DFT results

With GGA-PBEsol, we obtain for YPt2Zn (P4/mmm) a product of resistivity and electron mean free path, averaged over directions of 10.99 10⁻¹⁶ Ω m², an in-plane ρλ product of 14.93 10⁻¹⁶ Ω m², a ρλ along the c-axis of 7.192 10⁻¹⁶ Ω m², a νH of 0.379, a longitudinal sound speed in the polycrystalline material of 3.876 km/s and an isotropic aggregate VS of 1.710 km/s.